DFT results

At the r2SCAN+rVV10 level, La5AsTe4 [#139] shows a states at the Fermi level per eV per atom of its element (La 5d) of 0.83, a states at the Fermi level per eV per atom of its element (La 4f) of 0.18, a states at the Fermi level per eV per atom of its element (As 4s) of 0.002, a states at the Fermi level per eV per atom of its element (As 4p) of 0.065, a states at the Fermi level per eV per atom of its element (Te 5s) of 0.004 and a states at the Fermi level per eV per atom of its element (Te 5p) of 0.071. At the r²SCAN level, YPd2Ga3 [#191] shows a states at the Fermi level per eV per atom of its element (Y 4d) of 0.49, a states at the Fermi level per eV per atom of its element (Pd 4d) of 0.20, a states at the Fermi level per eV per atom of its element (Ga 4s) of 0.024 and a states at the Fermi level per eV per atom of its element (Ga 4p) of 0.29. At the r²SCAN level, Ti2AuZn6 [#65] shows a states at the Fermi level per eV per atom of its element (Ti 3d) of 1.47, a states at the Fermi level per eV per atom of its element (Au 5d) of 0.073 and a states at the Fermi level per eV per atom of its element (Zn 3d) of 0.011. According to r²SCAN, V2Pd2Pt [#65] has a states at the Fermi level per eV per atom of its element (V 3d) of 1.30, a states at the Fermi level per eV per atom of its element (Pd 4d) of 0.36 and a states at the Fermi level per eV per atom of its element (Pt 5d) of 0.23. According to r²SCAN, inverse Heusler Mn2NiGa [F-43m] has a states at the Fermi level per eV per atom of its element (Mn 3d) of 0.47, a states at the Fermi level per eV per atom of its element (Ni 3d) of 0.51, a states at the Fermi level per eV per atom of its element (Ga 4s) of 0.039 and a states at the Fermi level per eV per atom of its element (Ga 4p) of 0.28. According to r²SCAN, YZrIn2 [Pmmm] has a states at the Fermi level per eV per atom of its element (Y 4d) of 0.60, a states at the Fermi level per eV per atom of its element (Zr 4d) of 0.97, a states at the Fermi level per eV per atom of its element (In 5s) of 0.034 and a states at the Fermi level per eV per atom of its element (In 5p) of 0.20. At the r²SCAN level, VAg2Au8 [P-1] shows a states at the Fermi level per eV per atom of its element (V 3d) of 1.28, a states at the Fermi level per eV per atom of its element (Ag 4d) of 0.047 and a states at the Fermi level per eV per atom of its element (Au 5d) of 0.074. At the r²SCAN level, Ni7GaAs2Te2 [#139] shows a states at the Fermi level per eV per atom of its element (Ni 3d) of 0.30, a states at the Fermi level per eV per atom of its element (Ga 4s) of 0.030, a states at the Fermi level per eV per atom of its element (Ga 4p) of 0.11, a states at the Fermi level per eV per atom of its element (As 4s) of 0.013, a states at the Fermi level per eV per atom of its element (As 4p) of 0.26 and a states at the Fermi level per eV per atom of its element (Te 5s) of 0.033. According to r²SCAN, NbRh6Ir2 [#12] has a states at the Fermi level per eV per atom of its element (Nb 4d) of 0.49, a states at the Fermi level per eV per atom of its element (Rh 4d) of 1.01 and a states at the Fermi level per eV per atom of its element (Ir 5d) of 1.10. According to r²SCAN, Zr [P63/mmc] has a states at the Fermi level per eV per atom of its element (Zr 4d) of 1.16. According to r²SCAN, YMnGe [#129] has a states at the Fermi level per eV per atom of its element (Y 4d) of 0.33, a states at the Fermi level per eV per atom of its element (Mn 3d) of 0.31, a states at the Fermi level per eV per atom of its element (Ge 4s) of 0.004 and a states at the Fermi level per eV per atom of its element (Ge 4p) of 0.041. According to r²SCAN, ThRu3Si2 [#191] has a states at the Fermi level per eV per atom of its element (Th 6d) of 0.29, a states at the Fermi level per eV per atom of its element (Th 5f) of 0.15, a states at the Fermi level per eV per atom of its element (Ru 4d) of 0.69 and a states at the Fermi level per eV per atom of its element (Si 3p) of 0.17. According to r²SCAN, Ca2Pd6P [#166] has a states at the Fermi level per eV per atom of its element (Ca 3d) of 0.080, a states at the Fermi level per eV per atom of its element (Pd 4d) of 0.20 and a states at the Fermi level per eV per atom of its element (P 3p) of 0.47. At the r²SCAN level, TaW2MnB4 [Pmm2] shows a states at the Fermi level per eV per atom of its element (Ta 5d) of 0.38, a states at the Fermi level per eV per atom of its element (W 5d) of 0.49, a states at the Fermi level per eV per atom of its element (Mn 3d) of 0.58 and a states at the Fermi level per eV per atom of its element (B 2p) of 0.069. At the r²SCAN level, Ta6MnFe [#139] shows a states at the Fermi level per eV per atom of its element (Ta 5d) of 0.48, a states at the Fermi level per eV per atom of its element (Mn 3d) of 0.36 and a states at the Fermi level per eV per atom of its element (Fe 3d) of 0.32. At the r²SCAN level, BaRhZn2Ga [#123] shows a states at the Fermi level per eV per atom of its element (Ba 5d) of 1.23, a states at the Fermi level per eV per atom of its element (Rh 4d) of 0.42, a states at the Fermi level per eV per atom of its element (Zn 3d) of 0.008, a states at the Fermi level per eV per atom of its element (Ga 4s) of 0.013 and a states at the Fermi level per eV per atom of its element (Ga 4p) of 0.38.